First-principles data

| Formula | Space group | Theory | Remark | Result |
|---|---|---|---|---|
| InVO3 | R3c | DFT (PBE) | - | volume of the unit cell (hexagonal axes) 345.6 Å³; number of atoms in the cell 30 |
| Zr2SrBaO6 | Amm2 | DFT (PBEsol) | - | cell volume 288.6 Å³; number of formula units Z 2 |
| Fe4RuTi5 | P4/mmm | r2SCAN meta-GGA | - | volume of the unit cell (Z = 1) 130.7 Å³ |
| GeSiS3 | P2_1/c | r2SCAN+rVV10 | - | unit-cell volume 463.8 Å³; number of atoms in the cell 20 |
| TiZr2S2Se4 | P-3m1 | rVV10 | - | volume of the conventional unit cell (9 atoms) 213.9 Å³; volume per atom 23.76 Å³ |
| BaGeAs2 | C2/c | HSE06+D3 | - | unit cell volume (Z = 4) 414.4 Å³ |
| chromium tetraboride | Immm | SevenNet-0 (machine-learned potential) | - | conventional cell volume 74.43 Å³; number of formula units Z 2 |
| Ru3Ba4O10 | Cmce | r2SCAN meta-GGA | - | volume of the unit cell 1005 Å³; number of atoms in the cell 68 |
| Cs2TeCl | C2/m | r2SCAN+rVV10 | - | cell volume 749.0 Å³; number of atoms in the cell 16 |
| GaSbSTe2 | Pm | MACE-MPA-0 (machine-learned potential) | - | conventional cell volume (Z = 2) 314.9 Å³ |
| MoZr2O7 | P2_1/c | r2SCAN+rVV10 | - | unit cell volume (40 atoms) 476.0 Å³ |
| Cu3Pd2Au4Te12 | P-31m | vdW-DF-cx | - | unit-cell volume (21 atoms) 488.9 Å³ |
| Fe2NiGa | F-43m | r2SCAN meta-GGA | - | cell volume (Z = 4) 187.4 Å³ |
| Ta2Na2S5O | I4/mmm | DFT (PBE) | - | unit cell volume 408.8 Å³; number of formula units Z 2 |
| AlNiCuTi | F-43m | r2SCAN meta-GGA | - | volume of the unit cell 206.6 Å³; number of atoms in the cell 16 |
| PtSn3S4Se2Te2 | P1 | BEEF-vdW | doubtful: it relaxed to a cell whose proportions differ from the given one's by over 8% | volume of the unit cell 332.9 Å³; number of atoms in the cell 12; volume per atom 27.74 Å³ |